Computed values

| crystal | symmetry | theory | DMC cohesive energy [eV atom⁻¹] |
|---|---|---|---|
| Sr3AsN | Pm-3m | diffusion Monte Carlo on cohesion (with LDA's fixed nodes) | 3.55 |
| AlAsO4 | I-4 | diffusion Monte Carlo on cohesion (with LDA's fixed nodes) | 5.19 |